DFT results

compound	space group	system	method	result
PdAu₅In₂	Pmm2	-	r2SCAN	E_f -0.22 eV atom⁻¹
TaWTeSe₃	Pm	-	r2SCAN+rVV10	EFG V_zz (Te) -19.5 ×10²¹ V/m²; EFG asymmetry parameter η at the Te site 0.73
CaAu₂Al	P6₃/mmc	-	r2SCAN	phonon-limited in-plane resistivity ρ_ab at room temperature 10.84 micro-ohm cm; phonon-limited resistivity along the c axis at room temperature 39.16 micro-ohm cm; electron-phonon interaction constant lambda 0.389; mean free path of electrons at room temperature 10.51 nm
AgNCO	Cmcm	ε_biax = +2% in the (100) plane	r2SCAN+D3(BJ)	min. optical phonon freq. at Γ (imag. as negative) 27.58 1/cm
Cu2MgSiSe4	Pmn21	interstitial H	HSE06	transition level (-/+) above E_v 0.89 eV; transition level (-/+) below E_c 1.29 eV
Zn₄SSeTe₂	I-42m	-	PBEsol	mean atomic volume 24.2 Å3/atom
SrMgCd2Zn2	P-3m1	-	OFR2	density of states within about 0.2 eV of the Fermi energy 0.435 states/eV per atom
Pb₃SnO₆	R-3	P = 3 GPa	GLLB-SC	calculated electronic band gap 1.91 eV